orthorhombic Ca2CuRhN2 (Pmmm, No. 47) was studied in r²SCAN, where its unscreened free-carrier plasma energy ħω_p equals 4.05 eV, its lowest of the three principal unscreened plasma energies equals 0.61 eV, its energy of the lowest plasmon mode equals 11.95 eV, its percentage of solar radiation absorbed by an opaque slab equals 55 % and its hyperbolic bandwidth equals 1.78 eV.
Within r²SCAN, rhombohedral CaPd4ZnGa2 (R-3m, No. 166) is found to have an unscreened free-carrier plasma energy ħω_p of 5.71 eV, a lowest of the three principal unscreened plasma energies of 4.54 eV, an energy of the lowest plasmon mode of 12.29 eV, a plasmonic quality factor −ε1/ε2 at 633 nm of 0.67, a percentage of solar radiation absorbed by an opaque slab of 31 % and a fraction of daylight transmitted by a 10-nm-thick film of 40 %.
rhombohedral Y8GeSe4S3 (R-3m, No. 166) was studied in r²SCAN, where its unscreened free-carrier plasma energy ħω_p equals 3.85 eV, its lowest of the three principal unscreened plasma energies equals 3.07 eV, its energy of the lowest plasmon mode equals 17.09 eV, its plasmonic quality factor −ε1/ε2 at 633 nm equals 0.43, its percentage of solar radiation absorbed by an opaque slab equals 46 % and its fraction of daylight transmitted by a 10-nm-thick film equals 65 %.
Within r²SCAN, monoclinic ZrIr3Si2 (C2/m, No. 12) is found to have an unscreened free-carrier plasma energy ħω_p of 2.41 eV, a lowest of the three principal unscreened plasma energies of 1.69 eV, an energy of the lowest plasmon mode of 22.13 eV, a percentage of solar radiation absorbed by an opaque slab of 49 %, a fraction of daylight transmitted by a 10-nm-thick film of 22 % and a hyperbolic bandwidth of 0.00 eV.
hexagonal Zr5Sb3S (P6_3/mcm, No. 193) was studied in r²SCAN, where its unscreened free-carrier plasma energy ħω_p equals 2.85 eV, its lowest of the three principal unscreened plasma energies equals 2.43 eV, its energy of the lowest plasmon mode equals 18.19 eV, its plasmonic quality factor −ε1/ε2 at 633 nm equals 0.27, its percentage of solar radiation absorbed by an opaque slab equals 43 % and its fraction of daylight transmitted by a 10-nm-thick film equals 29 %.
Ti2TaBi (P4/mmm) was studied in r²SCAN, where its unscreened free-carrier plasma energy ħω_p equals 3.88 eV, its lowest of the three principal unscreened plasma energies equals 3.54 eV, its energy of the lowest plasmon mode equals 17.74 eV, its percentage of solar radiation absorbed by an opaque slab equals 44 %, its fraction of daylight transmitted by a 10-nm-thick film equals 19 % and its hyperbolic bandwidth equals 0.00 eV.
tetragonal Sr2PdAu3Bi4 (P-4m2, No. 115) was studied in r2SCAN+rVV10, where its unscreened free-carrier plasma energy ħω_p equals 3.49 eV, its lowest of the three principal unscreened plasma energies equals 2.35 eV, its energy of the lowest plasmon mode equals 11.32 eV, its percentage of solar radiation absorbed by an opaque slab equals 45 %, its fraction of daylight transmitted by a 10-nm-thick film equals 28 % and its hyperbolic bandwidth equals 0.00 eV.
orthorhombic Sc4IrGa3 (Pmm2, No. 25) was studied in r²SCAN, where its unscreened free-carrier plasma energy ħω_p equals 3.24 eV, its lowest of the three principal unscreened plasma energies equals 1.53 eV, its energy of the lowest plasmon mode equals 13.99 eV, its plasmonic quality factor −ε1/ε2 at 633 nm equals 0.21, its percentage of solar radiation absorbed by an opaque slab equals 44 % and its fraction of daylight transmitted by a 10-nm-thick film equals 33 %.
TaNbW (C2/m) was studied in r²SCAN, where its unscreened free-carrier plasma energy ħω_p equals 6.87 eV, its lowest of the three principal unscreened plasma energies equals 5.45 eV, its energy of the lowest plasmon mode equals 23.14 eV, its plasmonic quality factor −ε1/ε2 at 633 nm equals 0.01, its percentage of solar radiation absorbed by an opaque slab equals 35 % and its fraction of daylight transmitted by a 10-nm-thick film equals 21 %.
Within r²SCAN, cubic Nb3Al3N (Fd-3m, No. 227) is found to have an unscreened free-carrier plasma energy ħω_p of 2.73 eV, an energy of the lowest plasmon mode of 18.87 eV, a percentage of solar radiation absorbed by an opaque slab of 46 %, a fraction of daylight transmitted by a 10-nm-thick film of 19 % and an absorptive part ε2 of the interband dielectric function averaged from 800 to 2500 nm of 25.
Within r²SCAN, SrIrAl (Pbcm) is found to have an unscreened free-carrier plasma energy ħω_p of 2.99 eV, a lowest of the three principal unscreened plasma energies of 1.73 eV, an energy of the lowest plasmon mode of 10.98 eV, a percentage of solar radiation absorbed by an opaque slab of 47 %, a fraction of daylight transmitted by a 10-nm-thick film of 24 % and a hyperbolic bandwidth of 0.08 eV.
Within r²SCAN, tetragonal Hf2Ga3 (P4/m, No. 83) is found to have an unscreened free-carrier plasma energy ħω_p of 3.99 eV, a lowest of the three principal unscreened plasma energies of 3.41 eV, an energy of the lowest plasmon mode of 16.60 eV, a percentage of solar radiation absorbed by an opaque slab of 43 %, a fraction of daylight transmitted by a 10-nm-thick film of 20 % and a hyperbolic bandwidth of 0.00 eV.